Calculated properties

HSEsol gives Sc8Zr2ZnHg [I4/mmm] a volume of the conventional unit cell (24 atoms) of 544.0 Å³.

LDA gives HfSiGe2 [P-4m2] a volume of the conventional unit cell (4 atoms) of 94.99 Å³ and a volume per atom of 23.75 Å³.

r2SCAN+D3(BJ)+SOC predicts that AZTS [I-42m] has a volume of the conventional unit cell (Z = 2) of 360.1 Å³.

PET-OMat-S (machine-learned potential) predicts that C5Si7 [Cm] has a volume of the conventional unit cell of 304.9 Å³, a number of formula units Z of 2 and a volume per atom of 12.70 Å³.

MS1 predicts that Sc4Bi2AsTe [Cmmm] has a volume of the conventional unit cell of 401.4 Å³ and a number of formula units Z of 2.

r2SCAN predicts that Ba3SrAu2O [Immm] has a volume of the conventional unit cell (Z = 2) of 449.0 Å³ and a volume per atom of 32.07 Å³.

MACE-MPA-0 (machine-learned potential) gives Rb2Pd3Se4 [Fddd] a volume of the conventional unit cell of 2025 Å³, a number of atoms in the cell of 72 and a volume per atom of 28.13 Å³.

r2SCAN+U gives Cs2NiIrO6 [P-3m1] a volume of the conventional unit cell of 176.2 Å³ and a number of formula units Z of 1.

MACE-MPA-0 (machine-learned potential) gives In4AlSb4As [I-4m2] a volume of the conventional unit cell of 668.9 Å³ and a number of formula units Z of 2.

PBEsol gives Co3Ir3Ni2Si4 [I-42m] a volume of the conventional unit cell (24 atoms) of 312.8 Å³.

PET-OMat-S+D3(BJ) (machine-learned potential) gives magnesium monoxide [I4/m] a volume of the conventional unit cell of 227.2 Å³ and a number of formula units Z of 8.

SevenNet-l3i5+D3(BJ) (machine-learned potential) gives HfO2 [Pca21] a volume of the conventional unit cell of 133.1 Å³, a number of formula units Z of 4 and a volume per atom of 11.09 Å³.

PBE gives CrMnS2 [Imm2] a volume of the conventional unit cell of 249.9 Å³ and a number of atoms in the cell of 16.

r2SCAN+rVV10 gives K8SnSb4 [Fd-3m] a volume of the conventional unit cell (Z = 8) of 4270 Å³.

PBEsol predicts that CaPd2GeAs [Fmm2] has a volume of the conventional unit cell of 368.6 Å³ and a number of formula units Z of 4.

r2SCAN predicts that CoPd3 [I4/mmm] has a volume of the conventional unit cell of 113.6 Å³, a number of atoms in the cell of 8 and a volume per atom of 14.21 Å³.

r2SCAN predicts that Ce2Pd9Sb3 [Cmcm] has a volume of the conventional unit cell (Z = 4) of 1051 Å³.

EAM (force field) predicts that FeCoNiAu3 [Pm] (remark: doubtful: it relaxed to a cell whose proportions differ from the given one's by over 8%) has a volume of the conventional unit cell of 84.68 Å³ and a number of atoms in the cell of 6.

PBEsol predicts that barium tungsten oxide [I4_1/amd] has a volume of the conventional unit cell of 454.8 Å³, a number of atoms in the cell of 24 and a volume per atom of 18.95 Å³.

PBEsol gives Cs2GaH4F [P4/mmm] a volume of the conventional unit cell (8 atoms) of 156.6 Å³.

r2SCAN+rVV10 predicts that KSnSb [R-3m] has a volume of the conventional unit cell (hexagonal axes) of 647.1 Å³ and a number of atoms in the cell of 18.

MS1 predicts that auric fluoride [P6_322] has a volume of the conventional unit cell of 117.9 Å³ and a number of atoms in the cell of 8.

r2SCAN+rVV10 gives Na3Bi4Te8 [P-3m1] a volume of the conventional unit cell (Z = 1) of 490.1 Å³.

rigid-ion Morse (force field) gives SiO2 [C2/c] (remark: doubtful: it relaxed to a cell whose proportions differ from the given one's by over 8%) a volume of the conventional unit cell (24 atoms) of 318.5 Å³ and a volume per atom of 13.27 Å³.

r2SCAN predicts that Sc3IrGa5 [P-62m] has a volume of the conventional unit cell (Z = 1) of 156.3 Å³ and a volume per atom of 17.36 Å³.

r2SCAN+rVV10 predicts that HgZnPb2Sb4 [I-4] has a volume of the conventional unit cell of 546.7 Å³ and a number of atoms in the cell of 16.

PBEsol predicts that Rh6Zn5B [Immm] has a volume of the conventional unit cell (24 atoms) of 301.6 Å³.

r2SCAN gives CuSi2P3 [Cmc2_1] a volume of the conventional unit cell (Z = 4) of 428.2 Å³ and a volume per atom of 17.84 Å³.

HSE06 gives Mg2InN [R-3m] a volume of the conventional unit cell (hexagonal axes) of 205.2 Å³, a number of formula units Z of 3 and a volume per atom of 17.10 Å³.

r2SCAN gives Ag5SiO4 [Pnnm] a volume of the conventional unit cell of 566.8 Å³, a number of formula units Z of 4 and a volume per atom of 14.17 Å³.

CHGNet 0.3.0 (machine-learned potential) predicts that GaAl3As4 [R3m] has a volume of the conventional unit cell (hexagonal axes) of 567.0 Å³ and a number of formula units Z of 3.

r2SCAN+U predicts that Bi3CoO6 [Cmc2_1] has a volume of the conventional unit cell (Z = 4) of 615.2 Å³ and a volume per atom of 15.38 Å³.